DFT results

## orthorhombic TiMnSb<sub>2</sub>O<sub>8</sub> (Cmmm)
r2SCAN+U results
Curie Weiss temperature: -35 K

## MoRuP (P-62m)
r²SCAN results
Curie Weiss temperature: 46 K

## trigonal IrGaLaO<sub>6</sub> (P-31c)
r²SCAN results
Curie Weiss temperature: -226 K

## tetragonal Cu<sub>3</sub>Ba<sub>2</sub>O<sub>4</sub>F<sub>2</sub> (I4/mmm)
r²SCAN results
Curie Weiss temperature: -150 K